Simulation summary

[PET-MAD-S 1.6+D3(BJ) (machine-learned potential)] ScBiSb₂Se₂Te₄ (space group Pm), +1.5% biaxial strain in the (010) plane, other dimensions held: total energy per atom referenced to zero strain = 2.481 meV atom⁻¹, mean in-plane stress σ∥ (positive = tensile) = 0.795 GPa
[DFT-r2SCAN] LaYTa₂O₈ (space group P2), -1.2% biaxial strain in the (001) plane: total energy per atom referenced to zero strain = 2.924 meV atom⁻¹, mean in-plane stress σ∥ (positive = tensile) = -3.054 GPa
[PET-MAD-S 1.6 (machine-learned potential)] NbAs (space group I4₁md), -2.4% biaxial strain in the (100) plane: total energy per atom referenced to zero strain = 15.08 meV atom⁻¹, mean in-plane stress σ∥ (positive = tensile) = -6.014 GPa
[PET-OMAD-S (machine-learned potential)] LiNbO3-type ZnTiO3 (space group R3c), +2.4% uniaxial strain along [0001]: total energy per atom referenced to zero strain = 3.420 meV atom⁻¹, uniaxial tensile stress (negative in compression) = 4.449 GPa
[vdW-DF-cx] trigonal K₂GeF₆, +1.2% biaxial strain in the (0001) plane: total energy per atom referenced to zero strain = 0.998 meV atom⁻¹, mean in-plane stress σ∥ (positive = tensile) = 0.820 GPa
[DFT-PBEsol] TiRh7 (space group Fm-3m), +2% biaxial strain in the (110) plane, other dimensions held: total energy per atom referenced to zero strain = 21.81 meV atom⁻¹, mean in-plane stress σ∥ (positive = tensile) = 12.11 GPa
[SevenNet-0 (machine-learned potential)] LaNiSb₂ (space group P4/nmm), +1% biaxial strain in the (110) plane, other dimensions held: total energy per atom referenced to zero strain = 2.180 meV atom⁻¹, mean in-plane stress σ∥ (positive = tensile) = 1.392 GPa
[DFT-PBEsol] LiSb₃O₄Cl₂ (space group Amm2), +2% biaxial strain in the (100) plane: total energy per atom referenced to zero strain = 5.219 meV atom⁻¹, mean in-plane stress σ∥ (positive = tensile) = 2.439 GPa
[rev-vdW-DF2] AlTe (space group R3̄m), +0.75% biaxial strain in the (0001) plane: total energy per atom referenced to zero strain = 0.884 meV atom⁻¹, mean in-plane stress σ∥ (positive = tensile) = 0.576 GPa
[DFT-r2SCAN] wurtzite ZnO (space group P63mc), +2.4% biaxial strain in the (10-10) plane, other dimensions held: total energy per atom referenced to zero strain = 13.38 meV atom⁻¹, mean in-plane stress σ∥ (positive = tensile) = 7.213 GPa
[PET-OMat-S (machine-learned potential)] CrRh2Pb (space group I4/mmm), +2% biaxial strain in the (001) plane, other dimensions held: total energy per atom referenced to zero strain = 11.20 meV atom⁻¹, mean in-plane stress σ∥ (positive = tensile) = 5.266 GPa
[DFT-r2SCAN] RbLiZnS2 (space group C2/c), +1.5% biaxial strain in the (100) plane: total energy per atom referenced to zero strain = 1.924 meV atom⁻¹, mean in-plane stress σ∥ (positive = tensile) = 0.907 GPa